Crystal, Space group, System, Method, Remark, Result
Ni3Cu3Sn2, Pmmm, "neutral Ni vacancy (next to 6 Cu, 2 Ni and 4 Sn), 32-atom cell, from the pure elements", rev-vdW-DF2, doubtful: it includes the strain energy of another functional's geometry, ΔE_f 0.54 eV
"largely disordered Zn deposited on HfO₂, with 4.5 interfacial O atoms per nm²", -, -, r2SCAN with HSE06 band edges, a learned potential made the glass; doubtful, p-type barrier height 3.571 eV
WO₃, "Im3̄, cubic", -, r2SCAN with spin–orbit coupling, -, valence-band split-off energy 0.020 eV; VB spin splitting 0.00 meV; k-linear spin-splitting coefficient of the valence band 0.00 eV Å; conduction-band split-off energy 0.55 eV; spin splitting of the conduction band 0.00 meV
MoGa₂Al, "I4/mmm, tetragonal", -, HSE06, -, N(E) within ~0.2 eV of E_F 0.552 states/eV per atom; Fermi-surface average of v_F 4.463 10⁵ m/s; elastic stiffness c11 172.4 GPa; elastic stiffness c12 202.8 GPa; elastic stiffness c13 85.53 GPa; elastic stiffness c33 270.6 GPa